Computed values

We ran r²SCAN+rVV10 on triclinic Sn₂H₃CPO₃Cl₂ in P1̄, no. 2 and found that its volume of the conventional unit cell is 381.1 Å³ and its number of formula units Z is 2.
We ran PET-OMAD-S+D3(BJ) (machine-learned potential) on Mg2TeS in P-4m2 and found that its volume of the conventional unit cell (4 atoms) is 106.0 Å³ and its volume per atom is 26.50 Å³.
When rhombohedral Ga₂Sm₂Te in R3̄m, no. 166 is calculated with rev-vdW-DF2, the volume of the conventional unit cell (hexagonal axes, Z = 3) is 377.6 Å³.
When hexagonal AlNiTb in P6̄2m, no. 189 is calculated with r²SCAN, the volume of the conventional unit cell is 161.8 Å³ and the number of formula units Z is 3.
When tetragonal LiMnSb in P4/nmm, no. 129 is calculated with GGA-PBEsol (remark: not the ground state), the volume of the conventional unit cell (6 atoms) is 124.9 Å³.
When orthorhombic CuGe₄La₂NiRu₂ in C222, no. 21 is calculated with GGA-PBEsol, the volume of the conventional unit cell (20 atoms) is 356.1 Å³ and the volume per atom is 17.81 Å³.
When B2 AgLa is calculated with MS2, the volume of the conventional unit cell (Z = 1) is 54.02 Å³ and the volume per atom is 27.01 Å³.
When orthorhombic Cs₂LiS₄V in Fddd, no. 70 is calculated with GGA-PBEsol, the volume of the conventional unit cell (64 atoms) is 1902 Å³ and the volume per atom is 29.72 Å³.
We ran r²SCAN on Y8Ge3SeS4 in R-3m and found that its volume of the conventional unit cell (hexagonal axes, 48 atoms) is 1120 Å³.
When tetragonal Hf₂Ru in I4/mmm, no. 139 is calculated with r²SCAN, the volume of the conventional unit cell is 110.1 Å³ and the number of formula units Z is 2.
When tetragonal ordered W₀.₅Mo₂.₅Al in P4̄m2, no. 115 is calculated with GGA-PBEsol, the volume of the conventional unit cell (8 atoms) is 119.5 Å³ and the volume per atom is 14.94 Å³.
We ran GGA-PBEsol on orthorhombic Si₂Ta₃Zr in Pmc2₁, no. 26 and found that its volume of the conventional unit cell (12 atoms) is 199.3 Å³.
When Hf2ZrW3N6 in P3 is calculated with MACE-MPA-0 (machine-learned potential), the volume of the conventional unit cell is 138.6 Å³ and the number of atoms in the cell is 12.
When FeAs2 in Pnnm is calculated with r²SCANh, the volume of the conventional unit cell is 88.92 Å³ and the number of formula units Z is 2.
We ran PET-OMat-S (machine-learned potential) on monoclinic FeP₂Pt in P2₁/m, no. 11 and found that its volume of the conventional unit cell (8 atoms) is 106.8 Å³ and its volume per atom is 13.35 Å³.
We ran r²SCAN+rVV10 on CaH4As2O8 in P-1 and found that its volume of the conventional unit cell is 317.4 Å³, its number of atoms in the cell is 30 and its volume per atom is 10.58 Å³.
We ran LDA on wurtzite indium monophosphide and found that its volume of the conventional unit cell is 99.13 Å³ and its number of formula units Z is 2.
We ran rev-vdW-DF2 on hexagonal MoS₄W in P6̄m2, no. 187 and found that its volume of the conventional unit cell is 107.5 Å³ and its number of formula units Z is 1.
When cubic Ge₂In₆IrO₈ in Fm3̄m, no. 225 is calculated with SevenNet-0 (machine-learned potential), the volume of the conventional unit cell (68 atoms) is 1085 Å³ and the volume per atom is 15.96 Å³.
We ran GGA-PBEsol on rutile-type zirconium(IV) oxide and found that its volume of the conventional unit cell is 76.27 Å³, its number of atoms in the cell is 6 and its volume per atom is 12.71 Å³.
When hexagonal cadmium(II) telluride in P6₃mc, no. 186 is calculated with HSE06+D3, the volume of the conventional unit cell (4 atoms) is 134.0 Å³.
We ran r²SCAN on tetragonal Ba₂Se₄Tc in I4/mmm, no. 139 and found that its volume of the conventional unit cell (14 atoms) is 393.9 Å³.
When orthorhombic Cu₂HgSe₂SiTe₂ in Aem2, no. 39 is calculated with GGA-PBEsol, the volume of the conventional unit cell is 793.6 Å³ and the number of atoms in the cell is 32.
We ran r²SCAN on Co5Ge3 in C2/c and found that its volume of the conventional unit cell is 388.5 Å³, its number of atoms in the cell is 32 and its volume per atom is 12.14 Å³.
When 3R-CaSi2 in R-3m is calculated with TM, the volume of the conventional unit cell (hexagonal axes, 9 atoms) is 196.7 Å³.
When Cs4Zr5O12 in P-3m1 is calculated with r²SCAN+rVV10, the volume of the conventional unit cell is 356.4 Å³, the number of atoms in the cell is 21 and the volume per atom is 16.97 Å³.
When BaSrAs2 in P-6m2 is calculated with PET-OMAD-S (machine-learned potential), the volume of the conventional unit cell is 130.1 Å³, the number of formula units Z is 1 and the volume per atom is 32.52 Å³.
When Ti6AlSn in P-3m1 is calculated with HSE06, the volume of the conventional unit cell (16 atoms) is 272.9 Å³.
When tetragonal SnF₄ (stannic fluoride) in I4/mmm, no. 139 is calculated with MACE-MPA-0+D3(BJ) (machine-learned potential), the volume of the conventional unit cell (Z = 2) is 139.6 Å³.
When YV6Sn6 in P6/mmm is calculated with PET-OMAD-S (machine-learned potential), the volume of the conventional unit cell is 233.5 Å³ and the number of formula units Z is 1.
When hexagonal CdS (cadmium monosulfide) in P6₃mc, no. 186 is calculated with HSE06, the volume of the conventional unit cell is 817.3 Å³ and the number of atoms in the cell is 32.
We ran r²SCAN on trigonal ordered Sn₀.₅Ge₀.₅C₂ in P3m1, no. 156 and found that its volume of the conventional unit cell (6 atoms) is 68.28 Å³.